r2SCAN with spin–orbit coupling predicts that Ba2ZrSe2S2 in I4/mmm (remark: The undoped crystal's own electrons and holes change the coefficient by 10 μV/K or more up to 10¹⁸ per cm³ at 600 K and up to 10¹⁹ at 900 K, and the second set's often at heavier doping and lower temperature too. Those values, of which some even have their sign reversed, hang on the gap, and on giving electrons and holes the same relaxation time. r2SCAN usually makes a gap too narrow. HSE06 gives these bands a gap of 1.03 eV) has a undoped Seebeck coefficient (300 K) of -536 μV/K, a undoped Seebeck coefficient (600 K) of -330 μV/K and a undoped Seebeck coefficient (900 K) of -259 μV/K. r2SCAN with spin–orbit coupling predicts that Ba2YGaTe5 in Cmc21 (remark: The undoped crystal's own electrons and holes change the coefficient by 10 μV/K or more up to 10¹⁸ per cm³ at 600 K and up to 10¹⁹ at 900 K, and the second set's often at heavier doping and lower temperature too. Those values, of which some even have their sign reversed, hang on the gap, and on giving electrons and holes the same relaxation time. r2SCAN usually makes a gap too narrow. HSE06 gives these bands a gap of 0.82 eV) has a undoped Seebeck coefficient (c, 300 K) of -545 μV/K, a undoped Seebeck coefficient (c, 600 K) of -259 μV/K and a undoped Seebeck coefficient (c, 900 K) of -173 μV/K.